DFT results

Formula & Symmetry & Method & Result \\
\hline
Hg8Cd3OsTe8S4 & Cm, #8 & r2SCAN+rVV10 & conventional cell volume 1458 Å³; number of atoms in the cell 48 \\
SrPtSiGe2 & Fmm2, #42 & PBEsol & unit-cell volume (20 atoms) 389.5 Å³ \\
Fe2SiN3 & Cmc21, #36 & r2SCAN & volume of the unit cell (Z = 4) 254.4 Å³; volume per atom 10.60 Å³ \\
Ir2PdZn3 & Cmmm, #65 & PBEsol & volume of the unit cell (Z = 2) 161.3 Å³ \\